Q: What does r²SCAN give for Au2Cu3AgIn8 (P1)?
A: The volume of the unit cell is 289.3 Å³ and the number of atoms in the cell is 14.

Q: What does HSE06+D3 give for anticotunnite Cs₂Se?
A: The volume of the unit cell is 493.2 Å³, the number of atoms in the cell is 12 and the volume per atom is 41.10 Å³.

Q: What does r²SCAN give for tetragonal Pd₂AuGa (P4/mmm)?
A: The volume of the unit cell is 61.00 Å³ and the number of formula units Z is 1.

Task: estimate the PBE+D3 result for PbB4O7 (Pmn21).
Answer: volume of the unit cell 207.6 Å³, number of atoms in the cell 24 and volume per atom 8.650 Å³

Task: estimate the PET-MAD-S 1.6+D3(BJ) (machine-learned potential) result for GaP.
Answer: volume of the unit cell (8 atoms) 159.3 Å³

Task: estimate the r²SCAN result for orthorhombic La₆Pt₄Bi (Cmcm).
Answer: volume of the unit cell 1335 Å³ and number of formula units Z 4

Task: estimate the r²SCAN result for orthorhombic Ca₃Mg₄Si₄ (Immm).
Answer: volume of the unit cell 481.8 Å³, number of formula units Z 2 and volume per atom 21.90 Å³

Task: estimate the r2SCAN+D3(BJ) result for W3S5Se (P3m1).
Answer: volume of the unit cell (9 atoms) 165.2 Å³

Q: What does LDA give for rock-salt BaO?
A: The volume of the unit cell is 163.1 Å³ and the number of formula units Z is 4.

Q: What does r²SCAN give for tetragonal gamma-LiAlO₂?
A: The volume of the unit cell (16 atoms) is 166.2 Å³ and the volume per atom is 10.39 Å³.

Task: estimate the WC result for orthorhombic MgVO₃ (Cmcm).
Answer: volume of the unit cell (20 atoms) 279.0 Å³ and volume per atom 13.95 Å³

Q: What does r²SCAN give for RbCl2F (P4/mmm)?
A: The volume of the unit cell is 107.4 Å³ and the number of atoms in the cell is 4.